Computed values

## barium iridium lead oxide BaIrPbO6 (P312, No. 149)
optB88-vdW results
remark: another spin order may be lower
magnetic moment: 1.06 μB/formula unit

## CuAlCl4 (P-42c)
r²SCAN results
magnetic moment: 0.00 μB/formula unit

## barium strontium bismuth oxide Ba2Sr4Bi3O2 (I4/mmm, No. 139)
r2SCAN+rVV10 results
magnetic moment: 0.00 μB/formula unit

## Tl2MnBrCl5 (I4mm, No. 107)
DFT-LDA results
remark: another spin order may be lower
magnetic moment: 3.00 μB/formula unit

## bismuth manganese vanadium oxide BiMn2VO7 (Cm, No. 8)
GGA-PBE results
remark: another spin order may be lower
magnetic moment: 8.00 μB/formula unit

## rubidium calcium yttrium telluride Rb3CaY3Te7 (P3m1, No. 156)
BEEF-vdW results
magnetic moment: 0.00 μB/formula unit

## CdAu2O4 (I41/a)
r2SCAN+rVV10 results
magnetic moment: 0.00 μB/formula unit

## barium ytterbium copper oxide BaYb2CuO5 (Pnma, No. 62)
r2SCAN+U results
magnetic moment: 0.00 μB/formula unit

## InSnAsO6 (P312, No. 149)
r2SCAN+rVV10 results
magnetic moment: 0.00 μB/formula unit

## Al2GeSb2 (P3m1, No. 156)
r2SCAN+rVV10 results
magnetic moment: 0.00 μB/formula unit

## nickel vanadium bismuth oxide NiVBiO6 (Cc, No. 9)
r2SCAN+rVV10 results
remark: another spin order may be lower
magnetic moment: 2.00 μB/formula unit

## ScSiS3 (R-3, No. 148)
r²SCAN results
magnetic moment: 0.00 μB/formula unit

## Nb-Ni-Ga compound Nb2Ni3Ga (P63/mmc, No. 194)
r²SCAN results
magnetic moment: 2.65 μB/formula unit

## CoPd (P-6m2)
GGA-PBEsol results
magnetic moment: 2.26 μB/formula unit

## Ba2UO2(PO4)2 (C2/m)
r²SCAN results
magnetic moment: 0.00 μB/formula unit

## iron antimonide FeSb2 (Pnnm, No. 58)
GGA-PBE results
remark: other calculations of this phase find no net moment
magnetic moment: 0.93 μB/formula unit

## yttrium titanium tantalum oxide YTiTaO6 (P21/c, No. 14)
r²SCAN results
magnetic moment: 0.00 μB/formula unit

## Y2HfPt3 (Immm)
r²SCAN results
magnetic moment: 0.00 μB/formula unit

## scandium cobalt silicide ScCoSi (Pnma, No. 62)
GGA-PBEsol results
magnetic moment: 0.00 μB/formula unit

## GdHPo (P-6m2, No. 187)
r²SCAN results
magnetic moment: 0.00 μB/formula unit

## TlMgSbO4·6H2O (Pmn21)
r2SCAN+rVV10 results
magnetic moment: 0.00 μB/formula unit

## barium iron oxide Ba4FeO5 (Cmcm, No. 63)
r2SCAN+U results
magnetic moment: 0.00 μB/formula unit

## Y2VO5 (C2/c)
r2SCAN+U results
remark: the magnetic order is undecided
magnetic moment: 1.00 μB/formula unit

## InSbS3 (R-3, No. 148)
r2SCAN+rVV10 results
magnetic moment: 0.00 μB/formula unit